Calculated properties

formula, symmetry, method, remark, result
B2 ZrCo, -, optB86b-vdW, not the ground state, volume of the conventional unit cell (Z = 1) 31.46 Å³
tetragonal KLiSe, "P4/nmm, #129", r2SCAN, -, volume of the conventional unit cell 146.2 Å³; number of formula units Z 2
orthorhombic TaW₅Mo, "Fmm2, #42", r2SCAN, -, volume of the conventional unit cell 451.1 Å³; number of formula units Z 4
monoclinic La₂Co₂Al, "C2/c, #15", r2SCAN, -, volume of the conventional unit cell (20 atoms) 416.8 Å³; volume per atom 20.84 Å³
orthorhombic SrZn₂Al₂, "Fmmm, #69", AM05, -, volume of the conventional unit cell 399.6 Å³; number of atoms in the cell 20
rhombohedral ordered In₀.₅Ga₀.₅N, "R3m, #160", r2SCAN, -, volume of the conventional unit cell (hexagonal axes) 162.1 Å³; number of atoms in the cell 12
rhombohedral SrNiCl₆, "R3̄, #148", LDA+U, -, "volume of the conventional unit cell (hexagonal axes, Z = 3) 517.8 Å³"
orthorhombic Os₆Be₄Si₅, "Fmmm, #69", r2SCAN, -, volume of the conventional unit cell (60 atoms) 705.0 Å³
alpha-quartz GeO2, P3221, MACE-MPA-0+D3(BJ) (machine-learned potential), -, volume of the conventional unit cell 123.9 Å³; number of formula units Z 3
zinc-blende InN, -, B3LYP, -, volume of the conventional unit cell (8 atoms) 128.2 Å³
Ni2SnSb, Pmmn, SevenNet-0 (machine-learned potential), -, volume of the conventional unit cell 139.3 Å³; number of formula units Z 2; volume per atom 17.41 Å³
rhombohedral Ba₂Au₂Zn₁₅, "R3̄m, #166", r2SCAN, -, volume of the conventional unit cell (hexagonal axes) 1013 Å³; number of formula units Z 3